DFT results

Al1 Cd2 Na1 Se4 (space group I-42m, #121) by r2SCAN+rVV10 -> energy above hull 14 meV/atom, cohesive energy 3.25 eV/atom, density 4.51 g/cm³
MnRhAs2 (space group Pmc21), (011) surface, ending in As over MnRhAs by r²SCAN -> mean surface energy 0.82 J/m², mean tensile surface stress averaged over directions 2.3 N/m
Cl2 Ge1 I1 K1 (space group P2<sub>1</sub>/m, #11) by r2SCAN+rVV10 -> electron density of states mass 1.4 m_e, effective density of conduction states at 300 K 4.2e+19 per cm³, distance to the next conduction band 0.24 eV, hole mass 0.68 m_e, hole density of states mass 2.4 m_e, effective density of valence states at 300 K 9.1e+19 per cm³
SiTe (space group Cmc21), holes by r2SCAN + SOC (remark: The undoped crystal's own electrons and holes change the coefficient by 10 μV/K or more up to 10¹⁸ per cm³ at 600 K and up to 10¹⁹ at 900 K, and the second set's often at heavier doping and lower temperature too. Those values, of which some even have their sign reversed, hang on the gap, and on giving electrons and holes the same relaxation time. r2SCAN usually makes a gap too narrow. HSE06 gives these bands a gap of 0.91 eV) -> Seebeck coefficient at 900 K (doping 1e+18 per cm³) -98 μV/K, Seebeck coefficient at 900 K (doping 1e+19 per cm³) 325 μV/K, Seebeck coefficient at 900 K (doping 1e+20 per cm³) 335 μV/K, Seebeck coefficient at 900 K (doping 1e+21 per cm³) 151 μV/K
Ba4 O8 Rh1 Sb1 (space group Cmmm, #65) by r²SCAN -> shear modulus 57.6 GPa, Young's modulus 148 GPa, Poisson ratio 0.28, density 6.78 g/cm³, hydrostatic bulk modulus 112 GPa, universal anisotropy index 0.47
Ca2 Mg1 Rh2 Sn3 (space group Cm, #8) by r²SCAN -> states at the Fermi level per eV per atom of its element (Ca 3d) 0.29, states at the Fermi level per eV per atom of its element (Rh 4d) 0.43, states at the Fermi level per eV per atom of its element (Sn 5s) 0.046, states at the Fermi level per eV per atom of its element (Sn 5p) 0.40
Ru1 Ta7 (space group Im-3m, #229) by HSE -> formation energy -0.15 eV/atom
Cu3 Na1 S4 V1 (space group P-43m, #215) by r²SCAN -> nearest neighbours (V–S) 2.21 Å, nearest neighbours (Cu–S) 2.36 Å, nearest neighbours (Na–S) 2.63 Å